DFT results

When Ca3Bi2Sc3Se4 [P-3m1] (gap: HSE06, wavelength: 248, period: 100, width: 30, height: 150) is calculated with r2SCAN, with independent particles, the film refractive index at 248 nm is 2.35 and the film extinction coefficient at 248 nm is 1.55.
When TiTa4N6 [P6322] (gap: HSE06, wavelength: 248, period: 100, width: 30, height: 240) is calculated with r2SCAN, with independent particles, the film refractive index at 248 nm is 2.78 and the film extinction coefficient at 248 nm is 1.63.
When ScIrO4 [P2/c] (gap: HSE06, wavelength: 248, period: 100, width: 30, height: 150) is calculated with r2SCAN, with independent particles, the film refractive index at 248 nm is 2.44 and the film extinction coefficient at 248 nm is 0.63.
We ran PBEsol, with independent particles on Ba5Au4 [Cmce] (gap: HSE06, wavelength: 248, period: 100, width: 30, height: 150) and found that its film refractive index at 248 nm is 1.74 and its film extinction coefficient at 248 nm is 1.93.